{"compound": "Y8GaAl2", "space_group": "C2/m", "method": "r²SCAN", "E_above_hull [meV/atom]": 64, "energy of cohesion [eV atom⁻¹]": 4.18, "DOS at E_F [per eV per atom]": 0.82, "band-structure Sommerfeld coefficient γ_band [mJ/(mol K²)]": 21.3, "mass density [g/cm3]": 4.48}
{"compound": "Y13Ru2", "space_group": "P-1", "method": "r²SCAN", "E_above_hull [meV/atom]": 52, "energy of cohesion [eV atom⁻¹]": 4.51, "DOS at E_F [per eV per atom]": 0.90, "band-structure Sommerfeld coefficient γ_band [mJ/(mol K²)]": 31.6, "mass density [g/cm3]": 4.82}
{"compound": "CaAgO2", "space_group": "C2/m", "method": "r²SCAN", "E_above_hull [meV/atom]": 0.0, "energy of cohesion [eV atom⁻¹]": 4.39, "DOS at E_F [per eV per atom]": 0.02, "band-structure Sommerfeld coefficient γ_band [mJ/(mol K²)]": 0.24, "mass density [g/cm3]": 5.59}
{"compound": "YScMg2", "space_group": "Fm-3m", "method": "r²SCAN", "E_above_hull [meV/atom]": 11, "energy of cohesion [eV atom⁻¹]": 2.96, "DOS at E_F [per eV per atom]": 0.94, "band-structure Sommerfeld coefficient γ_band [mJ/(mol K²)]": 8.84, "mass density [g/cm3]": 2.98}
{"compound": "CaMg2Zn2Sn2", "space_group": "R-3m", "method": "r²SCAN", "E_above_hull [meV/atom]": 101, "energy of cohesion [eV atom⁻¹]": 2.41, "DOS at E_F [per eV per atom]": 0.18, "band-structure Sommerfeld coefficient γ_band [mJ/(mol K²)]": 2.94, "mass density [g/cm3]": 4.82, "ΔE_f with SOC [eV atom⁻¹]": -0.275}
{"compound": "Ba2Rh2In", "space_group": "Immm", "method": "r²SCAN", "E_above_hull [meV/atom]": 32, "energy of cohesion [eV atom⁻¹]": 3.86, "DOS at E_F [per eV per atom]": 0.57, "band-structure Sommerfeld coefficient γ_band [mJ/(mol K²)]": 6.70, "mass density [g/cm3]": 7.37}
{"compound": "Fe2Pt3Cu2", "space_group": "Cmmm", "method": "r²SCAN", "E_above_hull [meV/atom]": 90, "energy of cohesion [eV atom⁻¹]": 5.08, "DOS at E_F [per eV per atom]": 0.55, "band-structure Sommerfeld coefficient γ_band [mJ/(mol K²)]": 9.03, "mass density [g/cm3]": 14.47, "ΔE_f with SOC [eV atom⁻¹]": -0.183}
{"compound": "Ba2ScPd3Sb4", "space_group": "P-4m2", "method": "r2SCAN+rVV10", "E_above_hull [meV/atom]": 55, "energy of cohesion [eV atom⁻¹]": 4.29, "DOS at E_F [per eV per atom]": 0.34, "band-structure Sommerfeld coefficient γ_band [mJ/(mol K²)]": 8.1, "mass density [g/cm3]": 7.39, "ΔE_f with SOC [eV atom⁻¹]": -0.967}